Computed values

compound & space group & system & functional & lattice thermal conductivity [W/(m K)] & κ_lat without phonon-isotope scattering [W/(m K)] & lattice thermal conductivity at a crystallite size of 100 nm [W/(m K)] & lattice thermal diffusivity [mm²/s] & volumetric heat capacity at constant volume [MJ/(m³ K)] & mode-heat-capacity-weighted average anharmonic linewidth as a percentage of frequency \\
\hline
Ca3GaN3 & Cmcm, No. 63 & T/K = 600 & r²SCAN & 2.8 & 2.8 & 2.3 & 1.1 & 2.48 & 4.9 \\